DFT results

r2SCAN gives Sc$_2$MoCr (P4mm) a K$_0$ of 76 GPa. r2SCAN+rVV10 predicts that Cs$_2$LiLuSb$_2$ (Ibam) has a K$_0$ of 20 GPa. r2SCAN gives Y$_5$Pt$_2$O$_{12}$ (C2/m) a K$_0$ of 161 GPa. r2SCAN predicts that RbMnN2 (Fd-3m) has a K$_0$ of 128 GPa. r2SCAN gives Ba$_2$LaZrO$_6$ (C2/m) a K$_0$ of 105 GPa. r2SCAN gives BaSrNF (R3m) a K$_0$ of 51 GPa. PET-OMat-S (machine-learned potential) gives HfCo$_3$Zn$_2$ (P4/mmm) a K$_0$ of 149 GPa. r2SCAN predicts that La$_3$Ge$_5$ (Fdd2) has a K$_0$ of 69 GPa. r2SCAN gives Gd3InO6 (R-3) a K$_0$ of 147 GPa. r2SCAN+U predicts that NiRuTaO$_6$ (Pmmm) has a K$_0$ of 211 GPa. PET-OMat-S+D3(BJ) (machine-learned potential) gives AgCuIn$_2$Te$_4$ (I$\bar{4}$2m) a K$_0$ of 46 GPa. MEAM (force field) gives Co$_5$NiAl$_2$ (I4/mmm) a K$_0$ of 203 GPa. r2SCAN predicts that BaMg$_4$Ge$_2$Si (P4/mmm) has a K$_0$ of 53 GPa. r2SCAN predicts that NbFePt$_4$ (C2/m) has a K$_0$ of 245 GPa. r2SCAN predicts that ZrTi2Ni3PdAs4 (Pm) has a K$_0$ of 144 GPa. r2SCAN gives NiSbAs (Pmn2$_1$) a K$_0$ of 109 GPa. r2SCAN predicts that Ca3Mg2Zn (P4/mmm) has a K$_0$ of 29 GPa. r2SCAN predicts that Hf3Fe2Pd (P4/mmm) has a K$_0$ of 153 GPa. r2SCAN gives YMgScS$_4$ (Imma) a K$_0$ of 70 GPa. PBEsol gives ScAl$_2$C$_2$ (P$\bar{3}$m1) a K$_0$ of 167 GPa. r2SCAN+U gives kröhnkite-type Na$_2$Mn(SO$_4$)$_2$·2H$_2$O a K$_0$ of 45 GPa. r2SCAN predicts that Ca$_2$PdO$_3$ (Immm) has a K$_0$ of 125 GPa. r2SCAN predicts that La$_3$Cu$_3$BiAs$_3$ (R3c) has a K$_0$ of 75 GPa. r2SCAN gives LaZr2Ir2 (I4/mmm) a K$_0$ of 132 GPa. PET-MAD-S 1.6 (machine-learned potential) gives MgCd$_2$WN$_4$ (I$\bar{4}$2m) a K$_0$ of 120 GPa. r2SCAN gives Ag$_4$PdF$_5$ (I4/m) a K$_0$ of 66 GPa. r2SCAN gives Li$_2$CdSn (Fm$\bar{3}$m) a K$_0$ of 40 GPa. r2SCAN gives HfFeBC (P4/nmm) a K$_0$ of 231 GPa. N12 gives GeC (germanium carbide) (P4$_2$/mnm) a K$_0$ of 178 GPa. r2SCAN gives SrMnCoP$_2$ (I$\bar{4}$m2) a K$_0$ of 66 GPa. r2SCAN gives Fe$_7$Al$_8$ (Cmmm) a K$_0$ of 107 GPa. r2SCAN gives TaWCo4 (P-3m1) a K$_0$ of 292 GPa.